First-principles data

1. AuLa in Pnma, #62: LDA volume per atom 25.8 Å^3/atom
2. Cu2Ga2IrPdTi2 in P-4m2, #115: r2SCAN volume per atom 14.1 Å^3/atom